Computed values

1. tellurium(IV) oxide (TeO2) (space group C2/c, No. 15), at 300 K: r2SCAN+rVV10 intragrain lattice thermal conductivity along a for a grain size of 100 nm 3.8 W m-1 K-1, κL along b in a single 100 nm grain 1.9 W m-1 K-1, κL ∥ c (within one 100 nm grain) 7.5 W m-1 K-1
2. BaSrMnS3 (space group Pnma, No. 62), at 600 K: r2SCAN+rVV10 intragrain lattice thermal conductivity along a for a grain size of 100 nm 1.0 W m-1 K-1, κL along b in a single 100 nm grain 1.3 W m-1 K-1, κL ∥ c (within one 100 nm grain) 0.84 W m-1 K-1
3. α-Fe6Ga5, at 300 K: DFT-r2SCAN (remark: metallic, and in good metals electrons carry most of the heat; the lattice part leaves out scattering by electrons, so may be too high) intragrain lattice thermal conductivity along a for a grain size of 100 nm 2.1 W m-1 K-1, κL along b in a single 100 nm grain 1.8 W m-1 K-1, κL ∥ c (within one 100 nm grain) 1.8 W m-1 K-1
4. CaNi2O4 (space group P2/c, No. 13), at 300 K: r2SCAN+U intragrain lattice thermal conductivity along a for a grain size of 100 nm 4.9 W m-1 K-1, κL along b in a single 100 nm grain 7.1 W m-1 K-1, κL ∥ c (within one 100 nm grain) 4.1 W m-1 K-1
5. Cd2ZnSe2S (space group Cmc21, No. 36), at 300 K: r2SCAN+rVV10 intragrain lattice thermal conductivity along a for a grain size of 100 nm 1.9 W m-1 K-1, κL along b in a single 100 nm grain 2.2 W m-1 K-1, κL ∥ c (within one 100 nm grain) 2.3 W m-1 K-1
6. BaCuCrTe3 (space group P21/m, No. 11), at 300 K: r2SCAN+rVV10 intragrain lattice thermal conductivity along a for a grain size of 100 nm 0.84 W m-1 K-1, κL along b in a single 100 nm grain 2.1 W m-1 K-1, κL ∥ c (within one 100 nm grain) 0.87 W m-1 K-1
7. ZrTeSeS (space group P21/m, No. 11), at 600 K: r2SCAN+rVV10 intragrain lattice thermal conductivity along a for a grain size of 100 nm 1.9 W m-1 K-1, κL along b in a single 100 nm grain 2.6 W m-1 K-1, κL ∥ c (within one 100 nm grain) 0.49 W m-1 K-1
8. PbMgO3 (space group R3c, No. 161), at 300 K: DFT-r2SCAN intragrain lattice thermal conductivity along a for a grain size of 100 nm 5.4 W m-1 K-1, κL along b in a single 100 nm grain 5.4 W m-1 K-1, κL ∥ c (within one 100 nm grain) 6.2 W m-1 K-1
9. Ag2ZnF8 (space group P21/c, No. 14), at 300 K: DFT-r2SCAN intragrain lattice thermal conductivity along a for a grain size of 100 nm 1.9 W m-1 K-1, κL along b in a single 100 nm grain 0.86 W m-1 K-1, κL ∥ c (within one 100 nm grain) 1.5 W m-1 K-1
10. La15GdO24 (space group C2, No. 5), at 300 K: DFT-r2SCAN intragrain lattice thermal conductivity along a for a grain size of 100 nm 3.3 W m-1 K-1, κL along b in a single 100 nm grain 3.5 W m-1 K-1, κL ∥ c (within one 100 nm grain) 3.4 W m-1 K-1
11. Ba2YInS5 (space group Cmc21, No. 36), at 300 K: r2SCAN+rVV10 intragrain lattice thermal conductivity along a for a grain size of 100 nm 2.9 W m-1 K-1, κL along b in a single 100 nm grain 0.79 W m-1 K-1, κL ∥ c (within one 100 nm grain) 1.1 W m-1 K-1
12. KErS2 (space group R-3m), at 300 K: r2SCAN+rVV10 intragrain lattice thermal conductivity along a for a grain size of 100 nm 4.7 W m-1 K-1, κL along b in a single 100 nm grain 4.7 W m-1 K-1, κL ∥ c (within one 100 nm grain) 1.7 W m-1 K-1
13. CaLa2PdO6 (space group P21/c), at 300 K: DFT-r2SCAN intragrain lattice thermal conductivity along a for a grain size of 100 nm 2.3 W m-1 K-1, κL along b in a single 100 nm grain 2.1 W m-1 K-1, κL ∥ c (within one 100 nm grain) 2.3 W m-1 K-1
14. Ba3Ho2Cu2PtO10 (space group C2/m, No. 12), at 300 K: DFT-r2SCAN intragrain lattice thermal conductivity along a for a grain size of 100 nm 2.6 W m-1 K-1, κL along b in a single 100 nm grain 3.0 W m-1 K-1, κL ∥ c (within one 100 nm grain) 2.6 W m-1 K-1
15. PdSiSe3 (space group C2/m), at 600 K: r2SCAN+rVV10 intragrain lattice thermal conductivity along a for a grain size of 100 nm 0.39 W m-1 K-1, κL along b in a single 100 nm grain 8.3 W m-1 K-1, κL ∥ c (within one 100 nm grain) 0.48 W m-1 K-1
16. Sr3YIrO6 (space group R-3c), at 300 K: DFT-r2SCAN intragrain lattice thermal conductivity along a for a grain size of 100 nm 3.2 W m-1 K-1, κL along b in a single 100 nm grain 3.2 W m-1 K-1, κL ∥ c (within one 100 nm grain) 5.6 W m-1 K-1
17. GdCuO3 (space group Pnma, No. 62), at 600 K: DFT-r2SCAN intragrain lattice thermal conductivity along a for a grain size of 100 nm 2.2 W m-1 K-1, κL along b in a single 100 nm grain 5.2 W m-1 K-1, κL ∥ c (within one 100 nm grain) 2.9 W m-1 K-1
18. O3-type sodium chromium oxide, at 600 K: r2SCAN+U intragrain lattice thermal conductivity along a for a grain size of 100 nm 12 W m-1 K-1, κL along b in a single 100 nm grain 12 W m-1 K-1, κL ∥ c (within one 100 nm grain) 3.7 W m-1 K-1
19. CoVO3 (space group P-1, No. 2), at 600 K: r2SCAN+U intragrain lattice thermal conductivity along a for a grain size of 100 nm 4.1 W m-1 K-1, κL along b in a single 100 nm grain 4.0 W m-1 K-1, κL ∥ c (within one 100 nm grain) 3.6 W m-1 K-1
20. CsErSiS4 (space group P212121, No. 19), at 600 K: r2SCAN+rVV10 intragrain lattice thermal conductivity along a for a grain size of 100 nm 0.55 W m-1 K-1, κL along b in a single 100 nm grain 0.74 W m-1 K-1, κL ∥ c (within one 100 nm grain) 0.27 W m-1 K-1
21. AgCoF6 (space group P-1), at 300 K: r2SCAN+U+rVV10 intragrain lattice thermal conductivity along a for a grain size of 100 nm 3.7 W m-1 K-1, κL along b in a single 100 nm grain 2.4 W m-1 K-1, κL ∥ c (within one 100 nm grain) 4.6 W m-1 K-1
22. CAS2 (CaAl2Si2O8) (space group P-3c1, No. 165), at 600 K: DFT-r2SCAN intragrain lattice thermal conductivity along a for a grain size of 100 nm 4.7 W m-1 K-1, κL along b in a single 100 nm grain 4.7 W m-1 K-1, κL ∥ c (within one 100 nm grain) 2.8 W m-1 K-1
23. double perovskite Sr2CaIrO6, at 600 K: DFT-r2SCAN intragrain lattice thermal conductivity along a for a grain size of 100 nm 1.4 W m-1 K-1, κL along b in a single 100 nm grain 1.3 W m-1 K-1, κL ∥ c (within one 100 nm grain) 1.5 W m-1 K-1
24. LiMgAlF6 (space group P321, No. 150), at 600 K: DFT-r2SCAN intragrain lattice thermal conductivity along a for a grain size of 100 nm 3.0 W m-1 K-1, κL along b in a single 100 nm grain 3.0 W m-1 K-1, κL ∥ c (within one 100 nm grain) 2.8 W m-1 K-1
25. SrRh2(P2O7)2 (space group P-1, No. 2), at 300 K: DFT-r2SCAN intragrain lattice thermal conductivity along a for a grain size of 100 nm 2.6 W m-1 K-1, κL along b in a single 100 nm grain 2.8 W m-1 K-1, κL ∥ c (within one 100 nm grain) 2.2 W m-1 K-1
26. NaBa3TaO6 (space group R-3c), at 600 K: DFT-r2SCAN intragrain lattice thermal conductivity along a for a grain size of 100 nm 1.6 W m-1 K-1, κL along b in a single 100 nm grain 1.6 W m-1 K-1, κL ∥ c (within one 100 nm grain) 1.7 W m-1 K-1
27. Zr5Ge4 (space group P41212), at 600 K: DFT-r2SCAN (remark: metallic, and in good metals electrons carry most of the heat; the lattice part leaves out scattering by electrons, so may be too high) intragrain lattice thermal conductivity along a for a grain size of 100 nm 2.1 W m-1 K-1, κL along b in a single 100 nm grain 2.1 W m-1 K-1, κL ∥ c (within one 100 nm grain) 1.8 W m-1 K-1
28. Ca5GeBr12 (space group C2/m), at 300 K: r2SCAN+rVV10 intragrain lattice thermal conductivity along a for a grain size of 100 nm 1.9 W m-1 K-1, κL along b in a single 100 nm grain 1.8 W m-1 K-1, κL ∥ c (within one 100 nm grain) 0.41 W m-1 K-1
29. SbSiSe3 (space group R-3, No. 148), at 300 K: r2SCAN+rVV10 intragrain lattice thermal conductivity along a for a grain size of 100 nm 1.7 W m-1 K-1, κL along b in a single 100 nm grain 1.7 W m-1 K-1, κL ∥ c (within one 100 nm grain) 0.46 W m-1 K-1
30. CsV3O6(SeO3)2 (space group P63, No. 173), at 300 K: DFT-r2SCAN intragrain lattice thermal conductivity along a for a grain size of 100 nm 2.0 W m-1 K-1, κL along b in a single 100 nm grain 2.0 W m-1 K-1, κL ∥ c (within one 100 nm grain) 0.86 W m-1 K-1
31. Zn2SnGeP4 (space group I-4, No. 82), at 300 K: DFT-r2SCAN intragrain lattice thermal conductivity along a for a grain size of 100 nm 9.3 W m-1 K-1, κL along b in a single 100 nm grain 9.3 W m-1 K-1, κL ∥ c (within one 100 nm grain) 8.3 W m-1 K-1
32. InP2S6 (space group R3), at 300 K: r2SCAN+rVV10 (remark: metallic, and in good metals electrons carry most of the heat; the lattice part leaves out scattering by electrons, so may be too high) intragrain lattice thermal conductivity along a for a grain size of 100 nm 2.1 W m-1 K-1, κL along b in a single 100 nm grain 2.1 W m-1 K-1, κL ∥ c (within one 100 nm grain) 0.59 W m-1 K-1